Computed values

TaMoS3Te (P3m1, no. 156) was studied in optB86b-vdW (remark: doubtful), where its volume equals 20.2 Å³/atom.
KTlSn2Cl6 (C2/c, no. 15) was studied in r²SCAN+rVV10, where its field gradient Vzz (Sn) equals -9.81 ×10²¹ V/m² and its field gradient's asymmetry (Sn) equals 0.66.
Sc2PtZn (P4/mmm, no. 123) was studied in r2SCAN, where its states at the Fermi level equals 0.54 per eV per atom.
Y11Co4In9 (Cmmm, no. 65) was studied in r2SCAN, where its magnetisation equals 0.073 T and its spin polarisation at Fermi level equals 6 %.
Within the study of a defect (r²SCAN, against HSE06's band edges), arsenic replacing selenium (AsSe) in Rb2Se (dirubidium selenide) (Pnma, no. 62) is found to have a defect's formation energy in mid-gap, under the growth that favours it of 0.64 eV, a peak energy of the acceptor's emission of 1.37 eV and a defect's classical barrier to capture of 0.99 eV.
In2AsP (P4/mmm) (1 + 1 superlattice) was studied in r2SCAN, where its elastic Debye temperature equals 290.4 K.
Within r2SCAN, MgAl2SiN4 (I-42m) is found to have a shear modulus of 120 GPa, a Young's modulus of 301 GPa, a Poisson ratio of 0.25, a density of 3.21 g/cm³, a hydrostatic bulk modulus of 202 GPa and a universal anisotropy index of 1.5.
Within r2SCAN, Na3ScCr2S6 (C2/m, no. 12) is found to have a hole mass (along b) of 4.6 m_e and a hole mass (along a) of 4.7 m_e.